Compound; Symmetry; Functional; Result
MnFe2Pd9; #123; r2SCAN meta-GGA; magnetic moment per formula unit 13.77 μB
NaLi11P4; R-3m; r2SCAN+rVV10; magnetic moment 0.00 μB per formula unit